Computed values

At the r2SCAN level, Ca2Pd4ZnGe3 (P-4m2) shows a formation energy from the elements of -0.70 eV/atom.
At the r2SCAN level, orthorhombic strontium selenate (#63) shows a shear modulus of 21.8 GPa, a tensile modulus of 57.3 GPa, a Poisson's ratio σ of 0.32, a D_calc of 4.03 g/cc, a modulus of hydrostatic compression of 51.7 GPa and a universal anisotropy index (5G_V/GR + KV/KR − 6) of 4.7. As measured, SrSeO4 (monoclinic, P21/c) has a density of 4.23 g/cm³.
At the r2SCAN level, Mg6Pt5Zn (P2/m) (remark: metallic, and in good metals electrons carry most of the heat) shows a ratio of bulk to shear moduli (K/G) of 2.29, a longitudinal acoustic velocity of 4.18 km s⁻¹, a sound velocity vT (shear mode) of 2.20 km s⁻¹, an average sound speed v_avg of 2.46 km s⁻¹, a Debye temperature of 292 K and a minimal lattice thermal conductivity (k_min) of 0.76 W m⁻¹ K⁻¹.
At the r2SCAN+rVV10 level, monoclinic Cu(CO)(HSO4) (#14) shows an electron density-of-states effective mass of 4.1 m0, a NC (300 K) of 2.1e+20 cm⁻³, a spacing of the two lowest CBs of 0.00 eV, a mh* of 6.9 m0, a density-of-states mass md* for holes of 9.6 m0 and an effective density of states for holes at T = 300 K of 7.5e+20 cm⁻³.
At the r2SCAN level, tetragonal NaBa2AgO4 (#123) shows an Ag–O nearest-neighbor distance of 2.02 Å, a Na–O nearest-neighbor distance of 2.26 Å and a Ba–O nearest-neighbor distance of 2.82 Å.
According to r2SCAN, hexagonal HoCuSi (#194) has an absorption cross section per particle volume (C_abs/V) for a small sphere immersed in water, 400 to 700 nm of 23 μm²/μm³ and an absorption cross section per particle volume (C_abs/V) for a small sphere immersed in water, 700 to 1350 nm of 4.3 μm²/μm³.
According to r2SCAN with HSE06 band edges, a Zr self-interstitial (Zr_i) in monoclinic Zr(PO4)F (#15) (at the allowed chemical potentials that minimize its formation energy) (remark: further charges may be stable) has a formation energy for EF in the middle of the band gap of 2.89 eV.
At the r2SCAN level, rhombohedral BaIrCu2 (#160) shows a formation energy from the elements of -0.09 eV/atom.
According to r2SCAN, ScMnFeB2 (I-4m2) has an average DOS within approximately ±0.4 eV of the Fermi level of 0.453 states/eV per atom, a spin polarisation near the Fermi level of 7.10 % and a maximum local spin moment of 2.051 Bohr magnetons.
At the r2SCAN level, a (102)-oriented surface of tetragonal CuHg2BS4 (#82) (outermost layer S, subsurface CuHg2BS and, on the other side, outermost layer 2 S, subsurface CuHg2BS) shows an average surface formation energy of 0.28 J m⁻² and a mean tensile surface stress τ (in-plane average) of 0.1 N/m.
According to r2SCAN, tetragonal Cu5SnP (#123) has a Cu–P nearest-neighbor distance of 2.35 Å, a smallest copper–copper separation d_min of 2.58 Å and a Cu–Sn nearest-neighbor distance of 2.70 Å.
At the r2SCAN level, trigonal BaVTeO6 (#163) shows a separation of the two highest valence bands in the VBM spin channel of 0.00 eV.